Computed values

DFT-r2SCAN run on CuLaS₃Sr (Pnma, No. 62), at 300 K finished: κph = 2.3 W m⁻¹ K⁻¹, κ_lat without phonon-isotope scattering = 2.3 W m⁻¹ K⁻¹, lattice thermal conductivity at a grain size of 100 nm = 1.7 W m⁻¹ K⁻¹, phonon thermal diffusivity = 1.3 mm²/s, CV = 1.73 MJ/(m³ K), anharmonic phonon linewidth as a percentage of phonon frequency (weighted by heat capacity) = 2.8
DFT-r2SCAN run on AgCu₂PSe₄ (I4̄2m, No. 121), at 300 K finished: lattice thermal conductivity κL in the a direction = 0.73 W m⁻¹ K⁻¹, lattice thermal conductivity along the b axis = 0.73 W m⁻¹ K⁻¹, c-axis lattice thermal conductivity = 0.49 W m⁻¹ K⁻¹
r²SCAN+rVV10 run on USb2O6 (C2/m), at 300 K finished: κph = 5.2 W m⁻¹ K⁻¹, κ_lat without phonon-isotope scattering = 5.2 W m⁻¹ K⁻¹, lattice thermal conductivity at a grain size of 100 nm = 3.8 W m⁻¹ K⁻¹, phonon thermal diffusivity = 2.3 mm²/s, CV = 2.24 MJ/(m³ K), anharmonic phonon linewidth as a percentage of phonon frequency (weighted by heat capacity) = 2.8
DFT-r2SCAN run on zirconium tetrafluoride (ZrF₄) (P2₁/c, No. 14), at 300 K finished: lattice thermal conductivity κL in the a direction = 4.8 W m⁻¹ K⁻¹, lattice thermal conductivity along the b axis = 4.5 W m⁻¹ K⁻¹, c-axis lattice thermal conductivity = 3.6 W m⁻¹ K⁻¹
r²SCAN+rVV10 run on stannite CdCu₂GeTe₄, at 300 K finished: lattice thermal conductivity κL in the a direction = 5.3 W m⁻¹ K⁻¹, lattice thermal conductivity along the b axis = 5.3 W m⁻¹ K⁻¹, c-axis lattice thermal conductivity = 4.0 W m⁻¹ K⁻¹
DFT-r2SCAN run on AgAlMg₂S₄ (I4̄2m, No. 121), at 600 K finished: lattice thermal conductivity κL in the a direction = 1.6 W m⁻¹ K⁻¹, lattice thermal conductivity along the b axis = 1.6 W m⁻¹ K⁻¹, c-axis lattice thermal conductivity = 1.8 W m⁻¹ K⁻¹
DFT-r2SCAN run on K3Tl3SnO8 (R-3m), at 300 K finished: lattice thermal conductivity κL in the a direction = 3.8 W m⁻¹ K⁻¹, lattice thermal conductivity along the b axis = 3.8 W m⁻¹ K⁻¹, c-axis lattice thermal conductivity = 2.0 W m⁻¹ K⁻¹
DFT-r2SCAN run on HgMg₃O₄ (Pmn2₁, No. 31), at 600 K finished: lattice thermal conductivity κL in the a direction = 5.0 W m⁻¹ K⁻¹, lattice thermal conductivity along the b axis = 3.9 W m⁻¹ K⁻¹, c-axis lattice thermal conductivity = 6.2 W m⁻¹ K⁻¹
DFT-r2SCAN run on B₂Ba₂Mg₂O₁₀Te (Cmce, No. 64), at 600 K finished: lattice thermal conductivity κL in the a direction = 2.0 W m⁻¹ K⁻¹, lattice thermal conductivity along the b axis = 1.6 W m⁻¹ K⁻¹, c-axis lattice thermal conductivity = 1.5 W m⁻¹ K⁻¹
r²SCAN+U run on Ba3FeRhO6 (R-3c), at 300 K finished: κph = 4.9 W m⁻¹ K⁻¹, κ_lat without phonon-isotope scattering = 4.9 W m⁻¹ K⁻¹, lattice thermal conductivity at a grain size of 100 nm = 3.6 W m⁻¹ K⁻¹, phonon thermal diffusivity = 2.1 mm²/s, CV = 2.32 MJ/(m³ K), anharmonic phonon linewidth as a percentage of phonon frequency (weighted by heat capacity) = 2.4
r²SCAN+U run on CaMg₃₀O₃₂V (P4/mmm, No. 123), at 600 K finished: κph = 15 W m⁻¹ K⁻¹, κ_lat without phonon-isotope scattering = 15 W m⁻¹ K⁻¹, lattice thermal conductivity at a grain size of 100 nm = 9.0 W m⁻¹ K⁻¹, phonon thermal diffusivity = 3.6 mm²/s, CV = 4.04 MJ/(m³ K), anharmonic phonon linewidth as a percentage of phonon frequency (weighted by heat capacity) = 2.2
DFT-r2SCAN run on Sr2MgMoO6 (P21/c), at 600 K finished: lattice thermal conductivity κL in the a direction = 1.8 W m⁻¹ K⁻¹, lattice thermal conductivity along the b axis = 1.8 W m⁻¹ K⁻¹, c-axis lattice thermal conductivity = 1.6 W m⁻¹ K⁻¹